r2SCAN+rVV10 gives PdGe4 (P4/nbm, tetragonal) an average QTAIM charge of Pd of -0.54 e and an average QTAIM charge of Ge of 0.13 e.

r2SCAN with HSE06 band edges predicts that N incorporated on the O sublattice (NO) in calcium pyroantimonate (Imma, orthorhombic) (4e site (0, 0.25, 0.85)) has a number of unpaired spins in charge state +3 of 0.00, a number of unpaired spins in charge state +2 of 1, a number of unpaired spins in charge state +1 of 0.00, a number of unpaired spins in charge state 0 of 1 and a number of unpaired spins in charge state -1 of 0.00.

r2SCAN+U+rVV10 shifted to the HSE06 gap gives nickel(II) selenite (C2/m, monoclinic) an index of refraction at 589 nm for light polarized 37° from the c-axis of 1.86, a refractive index at 589 nm in a direction 21° from the a axis of 1.99 and a nb(589 nm) of 2.10.

r2SCAN+rVV10 gives CsTi3GaSb4 (P6/mmm, hexagonal) an atomic volume of 28 A^3/atom.